{"formula": "InGaAl3As5", "sg": "R3m", "xc": "PBEsol", "bulk modulus [GPa]": 68}
{"formula": "In2Si2O5", "sg": "Pbcn", "xc": "HSE06", "energy of formation [eV/atom]": -2.20}